Task: estimate the PBEsol result for a neutral zinc monovacancy (site 1 of 4) in trigonal Mg3CdZn4O8 (space group P3m1, no. 156) (calculated in a cell of 48 atoms) (remark: doubtful: the moment doesn't fit the electron count, so bands are partly filled on this k-mesh).
Answer: net spin moment of the cell 1.269 μB and largest spin moment on one atom 0.273 μB

Task: estimate the r2SCAN+rVV10 result for elpasolite CLLC.
Answer: mean Bader charge (Cs) 0.88 e, mean Bader charge (Li) 0.92 e, mean Bader charge (La) 2.08 e and mean Bader charge (Cl) -0.79 e

Q: What does r2SCAN give for trigonal AgTe2O6 (space group P-31m, no. 162)?
A: The states at the Fermi level is 0.16 per eV per atom.

Q: What does r2SCAN+rVV10 give for triclinic CaTaO4 (space group P-1, no. 2)?
A: The density is 5.67 g/cm³, the energy above competing phases is 92 meV/atom and the cohesive energy is 6.64 eV/atom.

Q: What does HSE06 give for Bi2B8O15 (space group P-1)?
A: The calculated least direct gap is 6.03 eV, the calculated band gap with spin-orbit coupling is 5.02 eV and the calculated least direct gap with spin-orbit coupling is 5.22 eV.

Q: What does r2SCAN give for orthorhombic Ca5PtAg2 (space group Pbam, no. 55)?
A: The absorption of a small sphere in water (400 to 700 nm) is 47 μm²/μm³ and the absorption of a small sphere in water (700 to 1350 nm) is 5.5 μm²/μm³.

Q: What does r2SCAN give for the tetragonal NbBe12 (101) surface (space group I4/mmm, no. 139) (outermost layer Be, subsurface NbBe4)?
A: The work function is 4.66 eV.

Q: What does r2SCAN give for hexagonal Al5O7(OH) (space group P63mc, no. 186)?
A: The energy of formation is -3.07 eV/atom.

Task: estimate the r2SCAN result for triclinic NiGe3 (space group P-1, no. 2).
Answer: density 6.32 g/cm³, energy above competing phases 57 meV/atom, cohesive energy 4.15 eV/atom and states at Fermi level 0.21 per eV per atom

Task: estimate the r2SCAN+U result for monoclinic Cs2NpV3F12 (space group C2/m, no. 12).
Answer: magnetisation 0.46 T and spin polarisation at Fermi level 100 %

Q: What does r2SCAN give for rhombohedral LaYAl6 (space group R3m, no. 160)?
A: The states at the Fermi level is 0.33 per eV per atom.

Q: What does r2SCAN give for monoclinic Na2BeSiSe4 (space group Pc, no. 7)?
A: The density-of-states mass of the electrons is 1.81 mₑ, the density-of-states mass of the holes is 1.68 mₑ, the electrons' least distance to the next band, among the states near their edge is 0.00 eV, the electron mass in the lightest direction is 1.16 mₑ, the electron mass in the heaviest direction is 2.05 mₑ and the distance from the electrons' edge to the other spin's is 0.00 eV.

Task: estimate the r2SCAN result for the double perovskite strontium magnesium molybdate (100) surface (space group I4/m, no. 87).
Answer: surface ionization energy 5.83 eV

Q: What does r2SCAN give for the orthorhombic manganese silicon nitride (100) surface (space group Pna21, no. 33)?
A: The surface energy is 1.95 J/m2.

Q: What does r2SCAN+rVV10 give for monoclinic Ge3SbTe6 (space group P21/m, no. 11)?
A: The plasma frequency is 1.78 eV, the rms Fermi velocity is 4.00 ×10⁵ m/s, the resistivity times mean free path is 65.6 ×10⁻¹⁶ Ω m², the lowest plasma frequency is 1.11 eV, the highest plasma frequency is 2.41 eV and the resistivity times mean free path along best axis is 35.6 ×10⁻¹⁶ Ω m².

Task: estimate the r2SCAN result for Cu4CrS4 (space group I-42m).
Answer: mean Bader basin volume (Cu) 13.2 Å³, mean Bader basin volume (Cr) 9.9 Å³ and mean Bader basin volume (S) 22.2 Å³

Q: What does r2SCAN give for rhombohedral Ta3V3Sb2 (space group R32, no. 155)?
A: The states at the Fermi level per eV per atom of its element (Ta 5d) is 0.30, the states at the Fermi level per eV per atom of its element (V 3d) is 0.68, the states at the Fermi level per eV per atom of its element (Sb 5s) is 0.002 and the states at the Fermi level per eV per atom of its element (Sb 5p) is 0.018.

Task: estimate the r2SCAN result for trigonal Rb3ErP2O8 (space group P-3m1, no. 164).
Answer: largest spin moment on one atom 2.922 μB

Task: estimate the r2SCAN result for tetragonal Cs2ZrClBr5 (space group I4mm, no. 107).
Answer: density 4.042 g/cm³, mean distance to the nearest neighbour 2.872 Å, lattice constant a 7.724 Å, lattice constant c 10.91 Å and mean distance from the Zr site to its 6 nearest neighbours 2.612 Å

Task: estimate the r2SCAN result for rhombohedral SrNi12B6 (space group R-3m, no. 166).
Answer: elastic constant (C11) 322 GPa, elastic constant (C12) 117 GPa, elastic constant (C13) 118 GPa, elastic constant (C33) 330 GPa, elastic constant (C44) 107 GPa and elastic constant (C14) -11.7 GPa

Q: What does r2SCAN with spin–orbit coupling give for holes in CuIn2AsS2 (space group I-4m2) (remark: The undoped crystal's own electrons and holes change the coefficient by 10 μV/K or more up to 10¹⁹ per cm³ at 300 K, up to 10²⁰ at 600 K and up to 10²⁰ at 900 K, and the second set's often at heavier doping and lower temperature too. Those values, of which some even have their sign reversed, hang on the overlap, and on giving electrons and holes the same relaxation time. r2SCAN can close a real gap)?
A: The Seebeck coefficient at 300 K (doping 1e+20 per cm³) is 166 μV/K and the Seebeck coefficient at 300 K (doping 1e+21 per cm³) is 80 μV/K.

Task: estimate the r2SCAN+rVV10 result for triclinic C15H13NO3 (space group P-1, no. 2).
Answer: electrons per atom (filled shells, C 2p) 2.7, band centre from the valence band top (filled shells, C 2p) -5.31 eV, electrons per atom (filled shells, H 1s) 0.7, band centre from the valence band top (filled shells, H 1s) -5.71 eV, electrons per atom (filled shells, O 2p) 4.5 and band centre from the valence band top (filled shells, O 2p) -4.28 eV

Task: estimate the r2SCAN result for rhombohedral Ca2Ni3Ge (space group R-3m, no. 166).
Answer: interband ε2 (3 eV) 6.7 and interband ε2 (5 eV) 6.2

Q: What does PBEsol give for Sr3Ga2SnGe (space group Imm2) (remark: without LO-TO splitting)?
A: The top optical phonon is 251 cm-1.